Simulation summary

DFT (r2SCAN) run on Nb3Cu in P4/nmm, spin-orbit: if heavy finished: logarithmic average phonon frequency ω_log in r2SCAN, including any spin-orbit correction = 14.9 meV, r2SCAN London penetration depth λ_L in the clean limit, including any SOC correction = 47 nm, clean-limit coherence length (r2SCAN, with any SOC correction) = 72 nm, r2SCAN pairing gap variation over the Fermi surface, with spin-orbit correction if any = 48 %, product λ⟨ω²⟩ of EPC constant and mean square phonon frequency in r2SCAN, with any SOC correction = 247 meV²